We ran DFT (r2SCAN) on Pd9In2Bi (space group P4/mmm) (remark: metallic, and in good metals electrons carry most of the heat) and found that its B/G ratio is 3.56, its longitudinal wave speed c_L is 4.25 km s⁻¹, its shear-wave speed c_s is 1.92 km s⁻¹, its average sound velocity is 2.16 km s⁻¹, its T_Debye is 254 K and its theoretical minimum κ_L is 0.70 W/mK.
When Sc2Nb (space group C2/m) is calculated with DFT (r2SCAN) (remark: metallic, and in good metals electrons carry most of the heat), the B/G ratio is 2.07, the longitudinal wave speed c_L is 5.37 km s⁻¹, the shear-wave speed c_s is 2.91 km s⁻¹, the average sound velocity is 3.25 km s⁻¹, the T_Debye is 346 K and the theoretical minimum κ_L is 0.80 W/mK.
When Ti5AgSb3 (space group P6_3/mcm) is calculated with DFT (r2SCAN) (remark: metallic, and in good metals electrons carry most of the heat), the B/G ratio is 1.84, the longitudinal wave speed c_L is 5.18 km s⁻¹, the shear-wave speed c_s is 2.91 km s⁻¹, the average sound velocity is 3.23 km s⁻¹, the T_Debye is 365 K and the theoretical minimum κ_L is 0.88 W/mK.
When BaZrSi2O7 (space group C2) is calculated with DFT (r2SCAN), the B/G ratio is 2.22, the longitudinal wave speed c_L is 6.92 km s⁻¹, the shear-wave speed c_s is 3.67 km s⁻¹, the average sound velocity is 4.10 km s⁻¹, the T_Debye is 513 K and the theoretical minimum κ_L is 1.4 W/mK.
When SrCu3Zr4O12 (space group Im-3) is calculated with DFT (r2SCAN), the B/G ratio is 2.10, the longitudinal wave speed c_L is 7.50 km s⁻¹, the shear-wave speed c_s is 4.04 km s⁻¹, the average sound velocity is 4.51 km s⁻¹, the T_Debye is 589 K and the theoretical minimum κ_L is 1.7 W/mK.
We ran DFT (r2SCAN) on Y2Pt4InAl (space group P-3m1) (remark: metallic, and in good metals electrons carry most of the heat) and found that its B/G ratio is 3.17, its longitudinal wave speed c_L is 4.07 km s⁻¹, its shear-wave speed c_s is 1.92 km s⁻¹, its average sound velocity is 2.16 km s⁻¹, its T_Debye is 239 K and its theoretical minimum κ_L is 0.61 W/mK.
When MnCo3Al2 (space group P-3m1) is calculated with DFT (r2SCAN) (remark: metallic, and in good metals electrons carry most of the heat), the B/G ratio is 1.62, the longitudinal wave speed c_L is 7.06 km s⁻¹, the shear-wave speed c_s is 4.11 km s⁻¹, the average sound velocity is 4.56 km s⁻¹, the T_Debye is 602 K and the theoretical minimum κ_L is 1.7 W/mK.
When Zn3GaAl12 (space group P4/mmm) is calculated with DFT (r2SCAN) (remark: metallic, and in good metals electrons carry most of the heat), the B/G ratio is 2.54, the longitudinal wave speed c_L is 5.88 km s⁻¹, the shear-wave speed c_s is 2.99 km s⁻¹, the average sound velocity is 3.35 km s⁻¹, the T_Debye is 397 K and the theoretical minimum κ_L is 1.0 W/mK.
We ran DFT (r2SCAN) on TiRhCuGa (space group F-43m) (remark: metallic, and in good metals electrons carry most of the heat) and found that its B/G ratio is 4.24, its longitudinal wave speed c_L is 5.27 km s⁻¹, its shear-wave speed c_s is 2.23 km s⁻¹, its average sound velocity is 2.52 km s⁻¹, its T_Debye is 313 K and its theoretical minimum κ_L is 0.94 W/mK.
We ran DFT (r2SCAN) on Dy2Ir3Ge5 (space group Ibam) (remark: metallic, and in good metals electrons carry most of the heat) and found that its B/G ratio is 2.73, its longitudinal wave speed c_L is 4.44 km s⁻¹, its shear-wave speed c_s is 2.20 km s⁻¹, its average sound velocity is 2.47 km s⁻¹, its T_Debye is 281 K and its theoretical minimum κ_L is 0.72 W/mK.
We ran r²SCAN+rVV10 on Ba8Rh2Pt (space group C2/m) (remark: metallic, and in good metals electrons carry most of the heat) and found that its B/G ratio is 2.30, its longitudinal wave speed c_L is 2.02 km s⁻¹, its shear-wave speed c_s is 1.06 km s⁻¹, its average sound velocity is 1.18 km s⁻¹, its T_Debye is 98 K and its theoretical minimum κ_L is 0.18 W/mK.
We ran r²SCAN+rVV10 on Ba3B2Se6 (space group C2/m) and found that its B/G ratio is 2.81, its longitudinal wave speed c_L is 3.08 km s⁻¹, its shear-wave speed c_s is 1.51 km s⁻¹, its average sound velocity is 1.70 km s⁻¹, its T_Debye is 163 K and its theoretical minimum κ_L is 0.36 W/mK.